DFT results

We ran r2SCAN on BaSr8CaSi4Se8 (Pmn2_1) and found that its cell volume (44 atoms) is 1323 Å³ and its volume per atom is 30.06 Å³.
We ran PET-OMat-S (machine-learned potential) on RuPtNiSi6 (P3m1) and found that its unit cell volume (9 atoms) is 134.8 Å³ and its volume per atom is 14.97 Å³.